First-principles data

C10H12FeN6O2PdS4 (P-1), (011) surface, ending in C over H; r²SCAN+rVV10; surface energy: 0.22 J/m2
Zr$_{3}$CuO (Cmcm), (130) surface; r²SCAN+rVV10; surface energy: 1.90 J/m2
La2GdSi2 (P4/mbm), (100) surface; r²SCAN; surface energy: 1.12 J/m2
CoSbTe (Pca2$_{1}$), (010) surface, ISPIN = 1; r²SCAN; surface energy: 0.64 J/m2
ScTe3 (P21/m), (10-4) surface; vdW-DF-cx; surface energy: 0.31 J/m2
MgAgAs-type LuPtSb, (331) surface; r²SCAN (remark: may be polar); surface energy: 1.44 J/m2
Mn$_{4}$(SeO$_{3}$)$_{3}$(TeO$_{3}$) (Pm), (001) surface; r²SCAN+U; surface energy: 0.31 J/m2
Zr$_{8}$Re (C2/m), (20$\bar{3}$) surface; r²SCAN (remark: perhaps lowered by a distortion); surface energy: 1.64 J/m2
Na$_{2}$MgMn$_{2}$P$_{2}$F$_{2}$ (I4/mmm), (101) surface; r²SCAN (remark: may be polar); surface energy: 1.11 J/m2
NiCuAl$_{2}$ (Fm$\bar{3}$m), (110) surface, 8.2 Å slab; EAM (force field); surface energy: 1.14 J/m2
Cu2SnSSe2 (Cmc21), (110) surface, 17.6 Å film; r²SCAN+D3(BJ)-ATM; surface energy: 0.51 J/m2
Ca$_{7}$Sb$_{3}$O$_{2}$ (I4/mmm), (001) surface; r²SCAN; surface energy: 0.49 J/m2